Compound; Symmetry; Functional; Remark; Result
Bi2Sb2S3Te3; Pm; rVV10; without LO-TO splitting; ω_max(Γ) 240 cm^-1
Ge0.46875Si0.53125/Ge0.8125Si0.1875 heterostructure, strained to Si0.5Ge0.5 (001); -; HSE06+SOC; -; "Ec(Si0.1875Ge0.8125) - Ec(Si0.53125Ge0.46875) 0.206 eV; Ev(Si0.53125Ge0.46875) - Ev(Si0.1875Ge0.8125) -0.349 eV; theoretical energy gap of Ge0.46875Si0.53125 0.955 eV; theoretical energy gap of Ge0.8125Si0.1875 0.812 eV"